Computed values

Crystal & Symmetry & Method & Absolute difference between the RPA and DFT formation energies [eV/atom] \\
\hline
orthorhombic Mg$_2$Cu & Fddd & derived from VASP (r2SCAN) and from the RPA on formation and cohesion (on r2SCAN's orbitals) & 0.00 \\